Computed values

HSEsol gives Ru5Ni in P-6m2 (at 20 GPa) a near-Fermi-level density of states (DOS, window half-width ≈ 0.2 eV) of 0.620 states/eV per atom.
GGA-PBEsol predicts that the (101) facet of Y3ScAg2 in P4/mmm (10.2 Å film) has a near-Fermi-level density of states (DOS, window half-width ≈ 0.2 eV) of 1.201 states/eV per atom.